## Na$_{2}$CoCl$_{4}$ (#62)
r²SCAN+U results
calculated band gap: 3.68 eV

## GaAs:Zn ([Zn] = 10^19.15 cm⁻³, growth temperature 850 °C, anion share 0.55)
VASP (PBEsol with hybrid band edges) results
log₁₀ of the free-hole density n$_{h}$ in cm⁻³: 19.15
acceptor ionization energy: 0.0223 eV
supersaturation (μ − μ$_{sat}$): -0.417 eV

## SbSBr (#62)
r²SCAN+rVV10 results
calculated E$_{P}$ at the smallest direct gap: 0.27 eV
calculated energy of the absorption threshold above the fundamental gap: 0.22 eV

## YCu$_{5}$S$_{4}$ (#12), ISPIN = 1
GGA-PBE results
atomic volume: 17.3 Å³ per atom